{"formula": "Ga₂In₂NSb₃", "sg": "R3̄m", "xc": "hybrid DFT (HSE06)", "unit cell volume (hexagonal axes) [Å³]": 518.7, "number of formula units Z": 3}
{"formula": "Mg₃C₄H₄Cl₆", "sg": "P1̄", "xc": "r²SCAN+rVV10", "unit cell volume [Å³]": 1013, "number of atoms in the cell": 68, "volume per atom [Å³]": 14.89}
{"formula": "HfSi₄Ti", "sg": "Amm2", "xc": "DFT (PBEsol)", "unit cell volume (12 atoms) [Å³]": 179.0}
{"formula": "PbO2", "sg": "C2/m", "xc": "MACE-MPA-0 (machine-learned potential)", "unit cell volume (18 atoms) [Å³]": 276.8}